Computed values

At the DFT-r2SCAN level, Na3PO4 (trisodium phosphate) (Pmn21) (window: 50 350) shows a strength of the strongest infrared line between 50 and 350 cm⁻¹ of 110 km/mol per formula unit, a strength per volume of all the infrared lines between 50 and 350 cm⁻¹ of 6.54 km/mol per Å³, a share of the strongest infrared line between 50 and 350 cm⁻¹ in the strength of all of 4 % and a highest vibration at Γ, without the longitudinal shift of 1041 cm⁻¹.